Calculated properties

crystal; space group; system; functional; remark; result
cubic Zn6TiO8; Fm-3m, no. 225; -; LDA+U; -; "lowest optical phonon at the zone centre (negative if imaginary) 69.31 cm⁻¹; mean electronic relative permittivity 4.926; long-wavelength refractive index (mean over directions) 2.220; birefringence (extraordinary less ordinary index) 0.000"
monoclinic Cu2ZrTe2Se; C2/m, no. 12; conduction electrons; r²SCAN + SOC; The undoped crystal's own electrons and holes change the coefficient by 10 μV/K or more up to 10¹⁸ per cm³ at 300 K, up to 10¹⁹ at 600 K and up to 10²⁰ at 900 K, and the second set's often at heavier doping and lower temperature too. Those values, of which some even have their sign reversed, hang on the gap, and on giving electrons and holes the same relaxation time. r2SCAN usually makes a gap too narrow. HSE06 gives these bands a gap of 0.60 eV; "Seebeck coefficient at 600 K (doping 1e+18 per cm³) 58 μV/K; Seebeck coefficient at 600 K (doping 1e+19 per cm³) -170 μV/K; Seebeck coefficient at 600 K (doping 1e+20 per cm³) -208 μV/K; Seebeck coefficient at 600 K (doping 1e+21 per cm³) -46 μV/K"
monoclinic In6PSb5(100) surface; C2, no. 5; 13.6 Å film; DFT (r2SCAN); -; calculated band gap 0.76 eV
orthorhombic ErMnSi; Pnma, no. 62; -; DFT (r2SCAN); -; density 7.49 g/cm³
layered perovskite Sr2Nb2O7; Cmc2_1, no. 36; -; B3LYP; -; formation energy -3.23 eV per atom
hexagonal CaCu4Ga6; P-6m2, no. 187; -; DFT (r2SCAN); -; "unscreened plasma energy of free electrons 5.43 eV; least unscreened plasma energy over polarisations 5.03 eV; lowest plasmon 13.72 eV; plasmonic quality −ε1/ε2 at 633 nm 0.74; sunlight absorbed by an opaque piece 25 %; daylight through a 10 nm film 17 %"
C9H16B9NO; P-1; -; r²SCAN+rVV10; -; "field gradient Vzz (O) 13.7 ×10²¹ V/m²; field gradient's asymmetry (O) 0.07; quadrupole coupling size (O) 8.47 MHz; highest NQR line (O) 2.54 MHz; field gradient Vzz (N) -3.93 ×10²¹ V/m²; field gradient's asymmetry (N) 0.89"
La2O2Se; P-3m1; N on Se's site; r²SCAN with HSE06 band edges; -; emission width at 300 K (electron capture at charge 0) 0.53 eV
Zr4Pt2N; Fd-3m; -; DFT (r2SCAN); -; "absorption of a small sphere in water (400 to 700 nm) 14 μm²/μm³; absorption of a small sphere in water (700 to 1350 nm) 5.4 μm²/μm³"
trigonal CsFe(SO4)2; P-3, no. 147; -; r²SCAN+U; -; "rms displacement at 298 K (O, c) 0.131 Å; rms displacement at 298 K (O, perpendicular to c) 0.111 Å"
tetragonal TiMoCo4Ag2; P-4m2, no. 115; -; hybrid DFT (HSE06); -; volume 12.8 Å³ per atom
monoclinic HfZrTiNi2Pd2As4; Pm, no. 6; -; DFT (r2SCAN); -; formation energy -0.81 eV per atom
Bi3AsS3; P21/m; -; HSE06 + SOC; -; "undoped Seebeck coefficient with scattering by density of states (300 K) -106 μV/K; undoped Seebeck coefficient with scattering by density of states (600 K) -68 μV/K; undoped Seebeck coefficient with scattering by density of states (900 K) -49 μV/K"
ZnP4; P41212; -; r²SCAN + SOC; The undoped crystal's own electrons and holes change the coefficient by 10 μV/K or more up to 10¹⁸ per cm³ at 900 K, and the second set's often at heavier doping and lower temperature too. Those values hang on the gap, and on giving electrons and holes the same relaxation time. r2SCAN usually makes a gap too narrow. HSE06 gives these bands a gap of 1.55 eV; "undoped conductivity over relaxation time (600 K) 0.00031 ×10¹⁸ per Ω m s; undoped conductivity over relaxation time (900 K) 0.021 ×10¹⁸ per Ω m s"
orthorhombic ThPN3; Cmcm, no. 63; -; DFT (r2SCAN); -; "electrons per atom (filled shells, Th 6d) 1.6; band centre from the valence band top (filled shells, Th 6d) -3.03 eV; electrons per atom (filled shells, Th 5f) 0.6; band centre from the valence band top (filled shells, Th 5f) -1.72 eV; electrons per atom (filled shells, P 3p) 1.2; band centre from the valence band top (filled shells, P 3p) -5.81 eV"
tetragonal Sc2TiInN; P4/mmm, no. 123; -; DFT (r2SCAN); -; "mean Bader charge (Sc) 1.48 e; mean Bader charge (Ti) 1.11 e; mean Bader charge (In) -2.01 e; mean Bader charge (N) -2.06 e"